Computed values

When GaInZnSe$_{3}$Te [P1, #1] (ordered P1 structure with 50% unlike-atom pairs) is calculated with PBEsol, the configurational energy relative to the ordered P1 structure containing 100% unlike pairs is 10.65 meV atom⁻¹.